First-principles data

[r2SCAN+D3(BJ)] ZrGe2S3Se3 (Cm): unit cell volume = 406.9 Å³, number of atoms in the cell = 18, volume per atom = 22.61 Å³
[PET-OMAD-S (machine-learned potential)] NaScO₂ (P6₃/mmc, no. 194): unit cell volume (Z = 2) = 93.71 Å³
[SevenNet-l3i5 (machine-learned potential)] LiCu₃Al₄O₈ (C2, no. 5): unit cell volume = 375.1 Å³, number of formula units Z = 2, volume per atom = 11.72 Å³
[r2SCAN+rVV10] SrGaGe (P6₃/mmc, no. 194): unit cell volume (Z = 4) = 294.2 Å³, volume per atom = 24.52 Å³